Computed values

Q: What does r2SCAN+D3(BJ) give for KNaCdSe2 [#119]?
A: The hole conductivity effective mass (directional harmonic mean) is 0.515 mₑ.

Q: What does r2SCAN give for Mg2SbN [#166]?
A: The wavenumber of the lowest-lying optical phonon at the Brillouin zone centre (negative if imaginary) is 52.53 1/cm.

Task: estimate the r2SCAN result for NdCuAl3 [#107].
Answer: absorption cross section per unit volume of a small sphere in water from 400 to 700 nm 12 μm²/μm³ and absorption cross section per unit volume of a small sphere in water from 700 to 1350 nm 4.6 μm²/μm³

Task: estimate the r2SCAN+rVV10 result for the V3Ge(110) (Pm-3n)/LiZnN(110) (F-43m) interface.
Answer: minimum atom–atom distance between film and substrate 1.86 Å and interfacial dipole 0.47 eV

Task: estimate the r2SCAN result for CsRe(H3PO4)(HPO4)2 [#2].
Answer: cesium phonon band centre 48 1/cm, rhenium phonon band centre 188 1/cm, hydrogen phonon band centre 1591 1/cm, phosphorus phonon band centre 628 1/cm and oxygen phonon band centre 509 1/cm

Task: estimate the r2SCAN+U result for SrNi2(PO4)2 [P-1] (at 300 K).
Answer: third-order anharmonic force in classically sampled thermal configurations as a percent of the harmonic force 13, four-phonon scattering as a percentage of all scattering of heat-carrying phonons 11 and tunnelling contribution as a percentage of thermal conductivity 16

Q: What does r2SCAN give for Ti2Ir2In [#127]?
A: The shortest Ti–Ir distance is 2.64 Å and the shortest Ir–In distance is 2.91 Å.

Q: What does r2SCAN give for Mg3Au3Ga2 [C2/m]?
A: The maximum ρλ over the transport axes is 11.4 ×10⁻¹⁶ Ω m².

Task: estimate the r2SCAN result for Ba3MgPu2O9 [P-3m1].
Answer: atomic volume 15.3 A^3/atom

Q: What does r2SCAN+rVV10 give for Sr2AuHgGeAs [Pmma]?
A: The bulk modulus B is 57 GPa.

Task: estimate the HSE06 result for SrMg5Te2Se4 [#5].
Answer: calculated band-gap energy 2.14 eV

Task: estimate the r2SCAN+rVV10 result for Ba3TaAs3O [#62] (absolute temperature 600 K).
Answer: a-axis lattice thermal conductivity 1.3 W/m·K, b-direction phonon thermal conductivity k_ph 1.1 W/m·K and c-axis lattice thermal conductivity 0.72 W/m·K

Q: What does r2SCAN give for C40 tantalum digermanide?
A: The Ge quadrupolar coupling magnitude is 44.4 MHz and the frequency of the uppermost Ge NQR line is 7.15 MHz.

Task: estimate the r2SCAN+D3(BJ) result for IrBr2I2 [#65].
Answer: density of states N(E) averaged over approximately E_F ± 0.2 eV 0.953 states/eV per atom

Task: estimate the r2SCAN result for Y2Se2S [Cmcm] (at 600 K).
Answer: median free path ℓ of the phonons that carry heat 3.3 nm, median group speed of heat-conducting phonon modes 2.1 km/s and median phonon lifetime (heat-carrying modes) 1.8 ps

Task: estimate the r2SCAN result for RbLu(SO4)2 [#13] (absolute temperature 600 K).
Answer: grain-interior phonon thermal conductivity parallel to a at 100 nm grain size 0.63 W/m·K and phonon thermal conductivity in the c direction inside one 100 nm grain 0.88 W/m·K

Task: estimate the r2SCAN result for ScZrAl2 [#47].
Answer: maximum ρλ over the transport axes 16.9 ×10⁻¹⁶ Ω m²

Task: estimate the HSE12s result for Ta7Pd6 [#166] (at the lattice parameters of Ta7Ni6).
Answer: density of states N(E) averaged over approximately E_F ± 0.4 eV 0.633 states/eV per atom

Task: estimate the r2SCAN result for Mg2IrGe [P63/mmc].
Answer: reflectivity at 450 nm 48 %, reflectivity at 550 nm 51 %, reflectivity at 633 nm 51 % and reflectivity at 650 nm 51 %

Task: estimate the r2SCAN+rVV10 result for chromium(VI) oxide (CrO3) [#26].
Answer: mean net atomic charge of Cr from Bader analysis 2.18 e and mean net atomic charge of O from Bader analysis -0.73 e

Task: estimate the r2SCANh result for Mg15CdZn16S32 [#119].
Answer: magnetization M 0.00 μ_B/atom

Q: What does r2SCAN give for Zr2NbRh5 [#55]?
A: The ω_p is 2.96 eV, the RMS Fermi velocity is 3.56 ×10⁵ m/s, the electrical resistivity times electron MFP is 22.1 ×10⁻¹⁶ Ω m², the minimum plasma frequency is 2.74 eV, the maximum Drude plasma frequency is 3.35 eV and the ρλ along the most favorable axis is 18.1 ×10⁻¹⁶ Ω m².

Task: estimate the r2SCAN result for FePt7Cu4 [C2/m].
Answer: electric field gradient (EFG) V_zz at iron nuclei -3.35 ×10²¹ V/m² and asymmetry parameter η of the Fe EFG tensor 0.22

Q: What does HSE06 give for zinc(II) selenide (ZnSe) [#156] (at the lattice parameters of ZnS)?
A: The wavenumber of the lowest-lying optical phonon at the Brillouin zone centre (negative if imaginary) is 19.10 1/cm.